* PtRhSnO6 in No. 102: r2SCAN meta-GGA (remark: Some of its fitted couplings may be false, so none of these values can be relied on) antiferromagnetic ordering temperature 31 K, magnetic transition temperature from mean-field theory (MFT) 47 K, θCW 43 K, width of the magnon spectrum 39 meV, maximum spin wave speed c_max 4.0 km/s, minimum spin-wave velocity 1.5 km/s